monoclinic TlEuW2O8 (C2/c, monoclinic)
functional: DFT-r2SCAN
number of electrons in occupied 6s states per Tl atom: 1.9
thallium 6s band centre (filled states only, valence band top at zero): -1.97 eV
number of electrons in occupied 6p states per Tl atom: 0.4
thallium 6p band centre (filled states only, valence band top at zero): -2.91 eV
number of electrons in occupied 5d states per Eu atom: 1.1
europium 5d band centre (filled states only, valence band top at zero): -3.05 eV

delafossite-type NdCuO2
functional: DFT-r2SCAN
number of electrons in occupied 5d states per Nd atom: 1.2
neodymium 5d band centre (filled states only, valence band top at zero): -3.46 eV
number of electrons in occupied 3d states per Cu atom: 9.6
copper 3d band centre (filled states only, valence band top at zero): -1.04 eV
number of electrons in occupied 2p states per O atom: 5.0
oxygen 2p band centre (filled states only, valence band top at zero): -3.34 eV